Simulation summary

- Fe6NiPt5 in Immm, #71: DFT (r2SCAN) calculated band gap 0.0 eV
- Pt3Si in Cmcm, #63: DFT (r2SCAN) density 16.52 g/cm³, energy above competing phases 0 meV/atom, cohesive energy 6.01 eV/atom, states at Fermi level 0.36 per eV per atom [measured: Pt3Si (phase not stated): density = 17.549 g/cm³ (X-ray)]
- YScO3 in Imma, electrons: r²SCAN+SOC highest power factor over relaxation time (with a coefficient of at least 100 microvolt per K, 300 K) 3.6 ×10¹⁰ W/(m K² s), highest power factor over relaxation time (with a coefficient of at least 100 microvolt per K, 600 K) 16 ×10¹⁰ W/(m K² s)
- Zn4Te3Se in P-43m, Te on Zn's site, in the growth that favours it most: r²SCAN+rVV10 with HSE06 band edges formation energy with Fermi level at valence band top (charge +2) 1.20 eV, formation energy with Fermi level at valence band top (charge +1) 1.48 eV, formation energy with Fermi level at valence band top (charge 0) 1.95 eV, formation energy with Fermi level at valence band top (charge -1) 3.27 eV, formation energy with Fermi level at valence band top (charge -2) 4.75 eV
- MnPd2PtO6 in Cmmm: hybrid DFT (HSE06) energy of formation -0.7 eV per atom
- Sc2SeS2 in Immm, #71: Boltzmann equation in r²SCAN share of the lattice thermal conductivity that is tunnelling between modes in r2SCAN at 300 K 1.46 %, ratio of the best direction's lattice thermal conductivity to the worst's at 300 K by the Boltzmann equation in r2SCAN 1.68, lattice thermal conductivity in its worst direction at 300 K by the Boltzmann equation in r2SCAN 7.47 W/(m K), mean width of the phonons, as a share of their frequency, in r2SCAN at 300 K 1.3 %, mean lattice thermal conductivity at 300 K by the Boltzmann equation in r2SCAN 9.93 W/(m K)
- RbMgAsO4·6H2O in Pmn2_1, #31: r²SCAN+rVV10 mean Bader charge (Rb) 0.90 e, mean Bader charge (Mg) 1.78 e, mean Bader charge (H) 0.64 e, mean Bader charge (As) 2.80 e, mean Bader charge (O) -1.32 e
- Ba2CdO3 in P-3m1: PET-MAD-S 1.6 (machine-learned potential) lowest optical phonon at the zone centre (negative if imaginary) 59.41 cm⁻¹